MgTa2N3 (P63/mcm) by r²SCAN, Reuss's bound at 300 K → Reuss bulk modulus KR at room temperature (r2SCAN) 284.6 GPa
FePd12Sn3 (No. 123) by r2SCAN meta-GGA → magnitude of the Fe spin magnetic moment with spin-orbit coupling 3.63 μB, spin contribution to the total magnetic moment with SOC 4.79 μB per formula unit
Al4(P2S6)3 (No. 5), at T = 300 K by r²SCAN+rVV10 → third- to second-order force ratio F3/F2 in percent at classical thermal displacements 14, four-phonon share of heat-carrying phonon scattering in per cent 4, percentage contribution of tunneling to thermal conductivity 4
MgGa4P4S (No. 160), fixed CdGa4P4S cell by r2SCAN meta-GGA (remark: without LO-TO splitting) → ω_max(Γ) 403 cm^-1
Sr2Zn6Ge3 (P-62m) by r2SCAN meta-GGA → NN Zn–Zn separation 2.48 Å, shortest Zn–Ge distance 2.52 Å, shortest Sr–Ge distance 3.25 Å
TaO(AsO4) (No. 62) by r2SCAN meta-GGA → enthalpy of formation -2.22 eV atom⁻¹
C16H15FN4O (No. 2) by r²SCAN+rVV10 → m*_DOS (electrons) 5.6 m_e, effective density of states at the conduction band edge at room temperature 3.3e+20 per cm³, energy difference between the first and second conduction bands 0.07 eV, hole effective mass mp* 2.9 m_e, valence-band density-of-states effective mass 7.0 m_e, effective density of states in the valence band at room temperature 4.7e+20 per cm³
(010) Sr3SeTe2 surface (No. 71), film thickness 13.0 Å by HSE06 hybrid DFT → computed minimum direct band gap 2.654 eV
LiOsCl6 (No. 12) by r²SCAN+rVV10 → Li-site Vzz 0.137 ×10²¹ V/m², absolute value of the nuclear quadrupole coupling constant of lithium 0.132 MHz, highest ν_NQR(Li) 0.066 MHz
junction between ZnTe and Zn0.1875Cd0.8125Se0.9375Te0.0625 grown on ZnTe(001) by HSE06+SOC → Ec(Zn0.1875Cd0.8125Se0.9375Te0.0625) - Ec(ZnTe) -1.26 eV, Ev(ZnTe) - Ev(Zn0.1875Cd0.8125Se0.9375Te0.0625) 0.677 eV, computed bandgap of ZnTe 1.99 eV, computed bandgap of Zn0.1875Cd0.8125Se0.9375Te0.0625 1.40 eV
CaTi4S8 (No. 166) by r2SCAN meta-GGA → Ca-site Vzz -1.45 ×10²¹ V/m², EFG asymmetry (Ca) 0.00, absolute value of the nuclear quadrupole coupling constant of calcium 1.43 MHz, highest ν_NQR(Ca) 0.306 MHz
alpha-sodium disilicate by r2SCAN meta-GGA → Na RMS displacement per axis at 0 K 0.064 Å, Si RMS displacement per axis at 0 K 0.043 Å, O RMS displacement per axis at 0 K 0.062 Å
La5AlS4 (No. 87) by r²SCAN+rVV10 → unscreened intraband plasma energy 2.99 eV, minimum principal-axis bare plasma energy ħω_p,min 2.70 eV, lowest-energy plasmon 11.86 eV, plasmonic quality factor −ε1/ε2 at 633 nm 0.12, percentage of solar radiation absorbed by an opaque slab 53 %, visible light transmission (VLT) through a 10 nm film 54 %
Mg3WO6 (No. 148), C-for-O substitution (C_O), site (0.02, 0.19, 0.89), multiplicity 18, Wyckoff letter f by r²SCAN with HSE06 band edges (remark: further charges may be stable) → ZPL for capture of a valence-band hole (initial charge state +1) 2.88 eV, reorganisation energy λ for hole capture by a centre of charge +1 1.25 eV, mean phonon energy Eph for capture of a hole by the +1 charge state 91 meV, lower bound on the electron–phonon coupling strength (Huang–Rhys S) for hole capture at defect charge +1 13.7, PL peak position for radiative hole capture by the +1 charge state 1.63 eV
Al3O3(PO4) (No. 160) by HSE06 hybrid DFT → computed band-gap energy 7.41 eV
rhombohedral bismuth, dilute-limit Ba incorporation by r²SCAN+rVV10 (remark: it replaces Bi) → impurity solution energy relative to its pure element -1.13 eV, enthalpy of dissolution per solute atom at saturation 1.32 eV, ΔV 4.9 Å³ per solute atom